Crystal, Functional, Remark, Result
2D heterostructure cadmium iodide/bismuth telluroiodide, HSE06 with r²SCAN's spin-orbit shift, -, theoretical band gap of BiTeI 1.17 eV; theoretical band gap of CdI2 3.12 eV
2D heterostructure MoSi2N4/platinum ditelluride, HSE06 with r²SCAN's spin-orbit shift, -, theoretical band gap of PtTe2 0.646 eV; theoretical band gap of MoSi2N4 2.396 eV
BiOCl on GeS, HSE06 with r²SCAN's spin-orbit shift, -, theoretical band gap of GeS 2.38 eV; theoretical band gap of BiOCl 3.51 eV
2D heterostructure PtTeS/molybdenum ditelluride, HSE06 with r²SCAN's spin-orbit shift, "unreliable, as it has next to no gap", theoretical band gap of MoTe2 1.37 eV; theoretical band gap of PtTeS 1.23 eV